Within r2SCAN, a W(Ca) center in cubic inverse perovskite Ca3GeO (1/24 substitution) (remark: doubtful) is found to have a substitution energy of 5.4 eV.

S substituting for N (site 4 of 4) in Sc6GaN7 in C2/m (1 in 21) was studied in PBEsol, where its substitution energy equals 1.1 eV.